According to r2SCAN meta-GGA, indium monobismuthide in P-6m2, No. 187 has a cell volume of 59.52 Å³, a number of formula units Z of 1 and a volume per atom of 29.76 Å³.